Simulation summary

compound & space group & system & functional & remark & result \\
\hline
monoclinic hafnium oxide & P21/c, No. 14 & tungsten–sulfur complex (WHf–SO) & r²SCAN & a level of S_O–W_Hf may be missing & metastable E(+5/+4) - E_VBM -0.20 eV; metastable E(+4/+3) - E_VBM 1.02 eV; metastable E(+3/+2) - E_VBM 0.40 eV; metastable E(-1/-2) - E_VBM 4.53 eV \\
alpha-quartz germanium dioxide & P3121, No. 152 & hydrogen–vacancy complex (H_i–V_Ge) & HSE06 & v_Ge–H_i can rearrange into a lower defect & metastable E(-1/-2) - E_VBM 4.32 eV; metastable E_CBM - E(-1/-2) 1.15 eV \\
HZO (HfZrO4) & Pc, No. 7 & oxygen–silicon complex (O_i–Si_Hf), ordered alloy structure & r²SCAN & - & metastable E(+2/+1) - E_VBM 0.33 eV; metastable E(+1/0) - E_VBM 0.51 eV; metastable E(0/-1) - E_VBM 1.84 eV; metastable E(-1/-2) - E_VBM 0.98 eV \\